Simulation summary

r²SCAN+rVV10 run on SrZnI4 [I-42m] finished: ρ_calc = 4.66 g/cm^3, energy above the lowest-energy combination of other phases = 47 meV atom⁻¹, atomization energy per atom = 2.83 eV atom⁻¹